Computed values

| crystal | system | functional | ε(+3/+2) − E_v [eV] | E_c − ε(+3/+2) [eV] | ε(+2/+1) − E_v [eV] | E_c − ε(+2/+1) [eV] | ε(+1/0) − E_v [eV] | donor ionization energy (+1/0) [eV] |
|---|---|---|---|---|---|---|---|---|
| rocksalt LiH | Cu_{Li} | r²SCAN with HSE06 band edges | 0.04 | 3.93 | 0.84 | 3.13 | 1.57 | 2.40 |